Computed values

compound & symmetry & theory & remark & result \\
\hline
SiSn & P63mc & TPSS & - & volume of the unit cell 111.0 Å³; number of formula units Z 2 \\
Mg$_2$Au$_4$SiGeS$_6$Se$_2$ & Cm & PBEsol & doubtful: it relaxed to a cell whose proportions differ from the given one's by over 8% & cell volume (32 atoms) 691.0 Å³; volume per atom 21.60 Å³ \\
In2Ga & P-62m & SevenNet-l3i5 (machine-learned potential) & - & unit cell volume 224.6 Å³; number of atoms in the cell 9 \\
AuNb$_4$Ta$_4$ & I4/mmm & r2SCAN & - & volume of the conventional unit cell 322.0 Å³; number of atoms in the cell 18 \\
Cu5Li4 & I4/mmm & PBEsol & - & conventional cell volume 220.2 Å³; number of formula units Z 2 \\
zircon-type holmium phosphate & - & optB88-vdW & - & unit cell volume 286.8 Å³; number of atoms in the cell 24 \\
Ti$_3$Si & Cmcm & r2SCAN+rVV10 & - & unit cell volume 245.7 Å³; number of atoms in the cell 16; volume per atom 15.35 Å³ \\
Mo$_5$Nb$_2$ & C2/m & HISS & - & unit-cell volume 223.3 Å³; number of atoms in the cell 14 \\
SnIn$_3$Cu$_2$Au$_2$ & P3m1 & PBEsol & - & conventional cell volume (Z = 1) 160.2 Å³; volume per atom 20.02 Å³ \\
V$_2$SiO$_5$ & I4$_1$/amd & MACE-MPA-0 (machine-learned potential) & - & conventional cell volume (32 atoms) 371.9 Å³; volume per atom 11.62 Å³ \\
Zn$_4$HgSTe$_4$ & I$\bar{4}$ & GAM & - & conventional cell volume 605.5 Å³; number of formula units Z 2 \\
LaAgGa2 & Cmcm & r2SCAN & - & unit cell volume (16 atoms) 342.6 Å³ \\
Sn$_3$MgPb$_2$S$_6$ & C2/m & PET-MAD-S 1.6 (machine-learned potential) & - & volume of the unit cell (24 atoms) 599.6 Å³; volume per atom 24.98 Å³ \\
CoAcN$_3$ & C2/m & r2SCAN & - & volume of the conventional unit cell (20 atoms) 335.8 Å³; volume per atom 16.79 Å³ \\
Ca3PbI8 & P-3m1 & r2SCAN+rVV10 & - & cell volume V (Z = 1) 490.1 Å³; volume per atom 40.84 Å³ \\
Co3TiS5 & Cm & r2SCAN+rVV10 & - & volume of the conventional unit cell 982.3 Å³; number of atoms in the cell 54; volume per atom 18.19 Å³ \\
Al$_2$Ga$_2$N$_3$As & Cm & HSE06 & - & cell volume V (16 atoms) 215.5 Å³ \\
MgPb5 & R-3 & r2SCAN & - & unit-cell volume (hexagonal axes, 54 atoms) 1616 Å³; volume per atom 29.92 Å³ \\
Fe$_2$LaCsO$_5$ & P2$_1$/c & r2SCAN+U & - & volume of the unit cell 277.0 Å³; number of formula units Z 2 \\
RuScSr$_2$O$_6$ & Fm$\bar{3}$m & LDA & not the ground state; doubtful & unit cell volume (40 atoms) 486.9 Å³; volume per atom 12.17 Å³ \\
Co$_2$MnVTa$_2$ & C2/m & r2SCAN+rVV10 & doubtful & volume of the unit cell (Z = 2) 159.3 Å³ \\
La3Sc & Imm2 & PET-OMAD-S (machine-learned potential) & - & unit cell volume (8 atoms) 244.5 Å³ \\
zinc cyanamide & I$\bar{4}$2d & MACE-MPA-0 (machine-learned potential) & - & volume of the conventional unit cell (32 atoms) 435.9 Å³ \\
Mg$_3$Sr & R$\bar{3}$m & r2SCAN & - & cell volume (hexagonal axes) 1067 Å³; number of atoms in the cell 36; volume per atom 29.65 Å³ \\
ZnNb$_4$Ti$_4$ & I4/mmm & r2SCAN & - & volume of the unit cell (18 atoms) 305.1 Å³ \\
BiSnCuAu & P3m1 & PBE & - & unit cell volume 91.64 Å³; number of atoms in the cell 4 \\
InNi$_2$Y & P6$_3$/mmc & r2SCAN+rVV10 & - & unit cell volume (Z = 2) 139.0 Å³ \\
Zn$_5$Rh$_6$B & Immm & r2SCAN+SOC & - & volume of the conventional unit cell 305.4 Å³; number of atoms in the cell 24 \\
Y$_2$S & R$\bar{3}$m & r2SCAN & - & volume of the unit cell (hexagonal axes, Z = 3) 233.9 Å³ \\
V$_2$Mg$_4$O$_9$ & P$\bar{3}$c1 & r2SCAN & - & unit cell volume 297.3 Å³; number of formula units Z 2 \\
Ga$_5$AlP$_6$ & Cm & GFN1-xTB (tight binding) & - & volume of the conventional unit cell 535.5 Å³; number of formula units Z 2; volume per atom 22.31 Å³ \\
alpha-potassium ytterbium tungstate & - & BEEF-vdW & - & unit cell volume (48 atoms) 662.9 Å³ \\